Calculated properties

According to HSE, a Zr interstitial (Zr_i) in ordered Hf0.5Zr0.5O2 (#4) (remark: further charges may be stable) has a charge-state transition level (2+/3+) referenced to the VBM of 3.84 eV, a charge-state transition level (2+/3+) under the CBM of 1.90 eV, a charge-state transition level (+/2+) referenced to the VBM of 3.84 eV and a charge-state transition level (+/2+) under the CBM of 1.90 eV.
At the r²SCAN level, ScHfNiCu (#216) shows a calculated Eg^SOC of 0.00 eV.
At the r2SCAN+rVV10 level, NdAgHg (#187) shows an E_form of -0.46 eV per atom.
At the r²SCAN level, Zr3Al3C (#227) shows an E_form of -0.63 eV per atom.